Simulation summary

| Formula | Symmetry | Method | Result |
|---|---|---|---|
| Rh$_6$Mo$_7$ | R-3m | MACE-MPA-0 (machine-learned potential) | cell volume (hexagonal axes) 586.5 Å³; number of atoms in the cell 39; volume per atom 15.04 Å³ |
| ZnCdS$_2$ | P3m1 | PBE+D3 | cell volume 89.83 Å³; number of atoms in the cell 4 |
| hexagonal perovskite NiBaO3 | - | PBEsol | cell volume (10 atoms) 129.1 Å³ |
| InGaSe2 | P4/mmm | r2SCAN | cell volume 92.01 Å³; number of formula units Z 1 |
| Ni$_2$GeSi | P2$_1$/m | SevenNet-0 (machine-learned potential) | cell volume 103.2 Å³; number of formula units Z 2 |
| AlRbSiO$_4$ | P6$_3$ | SevenNet-l3i5 (machine-learned potential) | cell volume (14 atoms) 219.4 Å³ |
| double perovskite LuNaCs$_2$Br$_6$ | - | r2SCAN | cell volume (40 atoms) 1422 Å³; volume per atom 35.54 Å³ |
| Zn$_2$Mg$_2$Se$_3$Te | Cm | HSE06 | cell volume (16 atoms) 420.6 Å³ |
| TiSi$_2$TaC$_4$ | P3m1 | PBE | cell volume 97.72 Å³; number of atoms in the cell 8; volume per atom 12.21 Å³ |
| SbInF$_6$ | R-3 | WC | cell volume (hexagonal axes, Z = 3) 378.0 Å³ |
| In$_2$ScCu$_3$O$_6$ | C2/m | AM05 | cell volume (24 atoms) 325.3 Å³; volume per atom 13.55 Å³ |
| Ni$_3$Co$_2$Fe$_5$ | P2/m | PBEsol | cell volume (10 atoms) 107.7 Å³; volume per atom 10.77 Å³ |
| AuCaO$_2$ | C2/m | r2SCAN | cell volume (16 atoms) 224.6 Å³ |
| AlMgLi$_5$Si | R3m | r2SCAN | cell volume (hexagonal axes, 24 atoms) 396.0 Å³; volume per atom 16.50 Å³ |
| VNa$_3$Cl$_6$ | P2$_1$/c | r2SCAN | cell volume (Z = 2) 450.0 Å³ |
| PbCd4S3Se2 | R3m | PBEsol | cell volume (hexagonal axes, 30 atoms) 831.8 Å³ |
| CaIn | I4/mmm | PET-OMat-S (machine-learned potential) | cell volume 459.2 Å³; number of atoms in the cell 16; volume per atom 28.70 Å³ |
| Ga$_4$P$_3$Sb | Amm2 | r2SCAN | cell volume 356.1 Å³; number of formula units Z 2 |
| Al4PAs3 | Pmm2 | PET-OMAD-S (machine-learned potential) | cell volume 177.9 Å³; number of formula units Z 1; volume per atom 22.24 Å³ |
| Cd$_2$SSe | Pmc2$_1$ | LDA | cell volume 207.5 Å³; number of formula units Z 2 |
| BiNbLi$_2$O$_6$ | R-3 | PET-OMat-S+D3(BJ) (machine-learned potential) | cell volume (hexagonal axes, Z = 3) 343.0 Å³ |
| AuAg | P4/nmm | rev-vdW-DF2 | cell volume 69.27 Å³; number of formula units Z 2 |
| Mo4Ga2C3 | P-6m2 | r2SCAN | cell volume (9 atoms) 111.7 Å³ |
| Al$_6$As$_2$PSb$_3$ | P31m | SevenNet-l3i5 (machine-learned potential) | cell volume (Z = 1) 315.7 Å³ |
| Lu$_2$La$_2$Si$_2$O | I4/mmm | r2SCAN | cell volume (Z = 2) 323.2 Å³ |
| Nb$_2$Zr$_2$CN | P2/m | r2SCAN+D3(BJ) | cell volume 89.85 Å³; number of formula units Z 1; volume per atom 14.98 Å³ |
| Ni$_2$HfSi$_2$ | I4/mmm | vdW-DF2 | cell volume (Z = 2) 143.9 Å³ |
| AuZr$_5$Sb$_3$ | P6$_3$/mcm | r2SCAN | cell volume (Z = 2) 387.9 Å³ |
| H$_2$Zn$_4$AsPO$_{10}$ | P1 | MACE-MPA-0 (machine-learned potential) | cell volume 213.4 Å³; number of formula units Z 1 |
| pyrochlore Ru$_2$Bi$_2$O$_7$ | - | PET-OMat-S+D3(BJ) (machine-learned potential) | cell volume 1100 Å³; number of atoms in the cell 88 |
| YTeF | P-6m2 | PET-MAD-S 1.6 (machine-learned potential) | cell volume 63.38 Å³; number of atoms in the cell 3; volume per atom 21.13 Å³ |
| NiEuGe$_3$ | I4mm | r2SCAN | cell volume 183.7 Å³; number of formula units Z 2 |